First-principles data

r²SCAN predicts that Tb2Cu(SO4)2(OH)4 (space group P21/c) (at 300 K) has a phonon thermal conductivity for a grain size of 100 nm of 1.8 W/m-K, a lattice component of thermal diffusivity of 0.91 mm²/s and a ρc_v of 2.41 MJ/(m³ K).

r²SCAN predicts that PbB5O7F3 (space group Cmc21) (T/K = 300) has a phonon thermal conductivity for a grain size of 100 nm of 1.2 W/m-K and a ρc_v of 2.08 MJ/(m³ K).